Calculated properties

According to DFT (r2SCAN), AuTaTiC (R3m) has a density of states at the Fermi energy of 0.25 per eV per atom.
At the DFT (r2SCAN) level, antiperovskite TlCa3N shows a compression modulus of 53 GPa.
According to DFT (r2SCAN), ScNbC (Pmmn) has a per-atom electron population of the occupied Sc(3d) states of 1.8, a Sc 3d-band center vs. E_F (occupied states) of -1.62 eV, a per-atom electron population of the occupied Nb(4d) states of 4.0, a Nb 4d-band center vs. E_F (occupied states) of -2.78 eV, a per-atom electron population of the occupied C(2p) states of 3.3 and a C 2p-band center vs. E_F (occupied states) of -3.66 eV.
At the DFT (r2SCAN) level, the Ta_Hf–Y_Hf pair in monoclinic HfO2 (P2_1/c) shows an E(0/-1) - E_VBM of 4.07 eV and an E(-1/-2) - E_VBM of 4.54 eV.
According to PET-OMat-S (machine-learned potential), Tl2BaTe4 (Cccm) (remark: without LO-TO splitting) has a top zone-centre optical mode of 139 cm^-1.
At the MACE-MPA-0 (machine-learned potential) level, Hg2STe (R3m) shows a min. optical phonon freq. at Γ (imag. as negative) of 20.93 cm^-1.
At the DFT (r2SCAN) level, InAlSe2 (I4/mcm) shows a shear modulus μ of 24 GPa and an E of 59 GPa.
According to hybrid DFT (HSE06), NaAmMo2O8 (I-4) has a calculated smallest valence-to-conduction band separation at the same k-point of 3.47 eV.
According to r2SCAN+rVV10, Co2VTe3 (P21/m) has an average Bader charge of Co of -0.09 e, an average Bader charge of V of 1.11 e and an average Bader charge of Te of -0.31 e.
At the PET-OMat-S+D3(BJ) (machine-learned potential) level, a two-dimensional (2D) nanosheet of HfNa2I6 (R-3) (1-layer) shows an energy of cleavage of 0.21 J m-2.
At the r2SCAN+rVV10 level, WTe2 (Pmn21) shows a layer exfoliation energy of 20.8 meV/Å^2 and a non-dispersion part of the exfoliation energy of 3.6 meV/Å^2.
At the DFT-PBEsol level, PtPd3CoCu5 (Pmm2) shows a net magnetization of 0.21 Bohr magnetons per atom.
According to PET-MAD-S 1.6 (machine-learned potential), AlSiP (P3m1) has an atomic volume of 20.5 Å3/atom.
According to DFT (r2SCAN), CeRbCsF6 (P-31c) has an absolute value of the nuclear quadrupole coupling constant of rubidium of 13.1 MHz, a position of the highest-frequency peak in the rubidium NQR spectrum of 6.54 MHz, a principal component of the electric field gradient at the cerium site of 11.9 ×10²¹ V/m², an EFG asymmetry (Ce) of 0.00, a principal component of the electric field gradient at the fluorine site of 2.23 ×10²¹ V/m² and an EFG asymmetry (F) of 0.11.
At the DFT (r2SCAN) level, PrLiGe2 (Pnma) (remark: metallic, and in good metals electrons carry most of the heat) shows a bulk modulus divided by modulus of rigidity of 1.34, a speed of longitudinal sound waves of 4.56 km s⁻¹, a shear wave velocity of 2.79 km s⁻¹, an average sound velocity of 3.08 km s⁻¹, a Debye temperature (Θ_D) of 332 K and a minimum lattice thermal conductivity of 0.74 W/(m·K).
According to r2SCAN+rVV10, GaSiAsS (P3m1) (T = 300 K) has a median velocity of phonons carrying heat along the worst-conducting direction of 1.2 km s⁻¹ and a median lifetime of phonons carrying heat along the worst-conducting direction of 85 ps.
At the hybrid DFT (HSE06) level, BaVO6As (P2_1/c) shows a calculated bandgap energy of 4.28 eV.
At the DFT (r2SCAN) level, a configurationally random alloy of Ti0.875V0.125O2 (Pbca) shows an E_f of -3.23 eV/atom.
According to r2SCAN+U+rVV10, (VO)2F4·3H2O (C2/c) has a C11 of 43.5 GPa, a C12 of 26.5 GPa, a C13 of 21.9 GPa, a C22 of 85.2 GPa, a C23 of 30.7 GPa and a C33 of 82.4 GPa.
At the r2SCAN+U+rVV10 level, (NH4)2Fe3(P2O7)2·2H2O (P21/c) shows an electron effective mass in a direction tilted 9 degrees from the a axis of 35 m0 and a conduction-band effective mass at 9° from the normal to the (001) plane of 42 m0.
According to DFT-PBEsol, Ca6Se3TeS2 (C2/m) has a min. optical phonon freq. at Γ (imag. as negative) of 69.21 cm^-1, a ⟨ε_∞⟩ of 5.842 and a directionally averaged long-wavelength refractive index of 2.417.
At the DFT (r2SCAN) level, CrMo14V (P4/mmm) shows a wavelength of the dip in R(λ) of 400 nm and a R at the reflectance dip of 56 %.
According to DFT (r2SCAN), Zn2AgF5 (Cmcm) has a convex hull distance ΔE_hull of 34 meV atom⁻¹, an energy of cohesion of 3.48 eV/atom and a ρ_calc of 5.38 g/cm3.
At the DFT (r2SCAN) level, CuRu6Nb5 (Immm) shows a Nb 4d PDOS at E_F (states/eV/Nb atom) of 0.72, a Ru 4d PDOS at E_F (states/eV/Ru atom) of 0.58 and a Cu 3d PDOS at E_F (states/eV/Cu atom) of 0.058.